Computed values

Compound & Symmetry & Theory & Result \\
\hline
δ-AuSn & - & DFT (PBEsol) & conventional cell volume (Z = 2) 90.06 Å³ \\
NaWS$_3$ & P$\bar{1}$, #2 & r2SCAN+rVV10 & conventional cell volume 225.2 Å³; number of atoms in the cell 10 \\
CaCuO2 & P4/mmm & HSE06 hybrid DFT & conventional cell volume 46.85 Å³; number of formula units Z 1 \\
CaEuZr$_2$O$_6$ & Pmn2$_1$, #31 & r2SCAN meta-GGA & conventional cell volume 266.0 Å³; number of atoms in the cell 20 \\